Task: estimate the r²SCAN+rVV10 result for monoclinic C2H9BKN (space group P2_1/c).
Answer: mean Bader charge on potassium atoms 0.85 e, mean Bader charge on boron atoms 1.93 e, mean Bader charge on carbon atoms 0.35 e, mean Bader charge on nitrogen atoms -1.42 e and mean Bader charge on hydrogen atoms -0.23 e